Computed values

r²SCAN gives Ta2Bi4PbO11Te in No. 46 a net magnetic moment of 0.00 μB per formula unit.
HSE06 predicts that UAu2 in P6/mmm (remark: not the ground state; doubtful: it relaxed to a cell whose proportions differ from the given one's by over 8%) has a net magnetic moment of 2.41 μB per formula unit.
PBEsol gives Pt3Co3Fe2 in No. 69 (remark: another spin order may be lower) a net magnetic moment of 11.82 μB per formula unit.
r2SCAN+rVV10 predicts that CrSCl (chromium sulfide chloride) in No. 59 has a net magnetic moment of 3.0 μB per formula unit.